First-principles data

r2SCAN meta-GGA gives CrB-type TaB a cell volume (Z = 4) of 90.06 Å³ and a volume per atom of 11.26 Å³.
r²SCAN+rVV10 predicts that SrCaSn2Te4 (space group P2/m) has a unit cell volume (8 atoms) of 268.9 Å³ and a volume per atom of 33.61 Å³.